1. AuCN (P6mm): rev-vdW-DF2 median optical transition energy 4.176 eV
2. ordered Cd$_{0.8}$Zn$_{0.2}$S (I$\bar{4}$m2), -2.4% biaxial strain parallel to (001), zero out-of-plane strain: r2SCAN median optical transition energy 6.509 eV, strain-induced change in total energy 13.24 meV atom⁻¹, mean in-plane normal stress in the tension-positive convention -3.565 GPa
3. KBiTi$_2$O$_6$ (R3): PBEsol median optical transition energy 5.460 eV